Simulation summary

Within hybrid DFT (HSE06), tetragonal Na2Li2Cu2Se3 [I4mm, No. 107] is found to have a cell volume (18 atoms) of 334.8 Å³. Within optB86b-vdW, CuAl5 [P-3m1] is found to have a unit cell volume (12 atoms) of 186.7 Å³ and a volume per atom of 15.56 Å³.